| compound | space group | functional | result |
|---|---|---|---|
| cubic Zr6Co22Al | Fm-3m, no. 225 | r2SCAN | cell volume V (116 atoms) 1528 Å³ |
| orthorhombic K2GeO3 | Cmc2_1, no. 36 | r2SCAN+U | unit cell volume (24 atoms) 433.4 Å³ |
| MgZn2BeO4 | I-42m | r2SCAN | cell volume V (Z = 2) 165.3 Å³ |
| SrMoF6 | C2 | MACE-MPA-0 (machine-learned potential) | unit cell volume (Z = 2) 291.0 Å³; volume per atom 18.19 Å³ |
| orthorhombic In4As3Bi | Amm2, no. 38 | r2SCAN | unit cell volume 493.6 Å³; number of atoms in the cell 16 |
| rhombohedral Er2Mn3Ru4B6 | R-3m, no. 166 | r2SCAN | unit cell volume (hexagonal axes) 552.1 Å³; number of formula units Z 3; volume per atom 12.27 Å³ |
| GaAlP2 | P-4m2 | r2SCAN | unit cell volume (8 atoms) 162.9 Å³; volume per atom 20.37 Å³ |
| rhombohedral Zr9C | R3m, no. 160 | r2SCAN | volume of the conventional unit cell (hexagonal axes, Z = 24) 5215 Å³ |
| orthorhombic Ni4AgGa | Cmmm, no. 65 | HSE06 | unit cell volume (12 atoms) 144.9 Å³ |
| rhombohedral AlBNSb | R3m, no. 160 | PBEsol | volume of the conventional unit cell (hexagonal axes, 12 atoms) 173.2 Å³ |
| trigonal Ga3PAsSb | P3m1, no. 156 | PBE+D3 | unit cell volume 146.8 Å³; number of atoms in the cell 6 |
| orthorhombic ZnBe2S3 | Cmc2_1, no. 36 | r2SCAN+rVV10 | volume of the conventional unit cell (24 atoms) 380.4 Å³ |
| orthorhombic Cs2MgSn3Se8 | P2_12_12_1, no. 19 | LAK | cell volume V 2001 Å³; number of atoms in the cell 56 |
| tetragonal ordered FeIn0.2Al0.8 | P4/mmm, no. 123 | PBEsol | unit cell volume 125.5 Å³; number of atoms in the cell 10 |
| monoclinic LiScTiCoCu2Al3 | Pm, no. 6 | r2SCAN | volume of the conventional unit cell 130.4 Å³; number of formula units Z 1 |
| cubic Mg2Y | Fd-3m, no. 227 | MACE-MPA-0 (machine-learned potential) | unit-cell volume (24 atoms) 632.4 Å³; volume per atom 26.35 Å³ |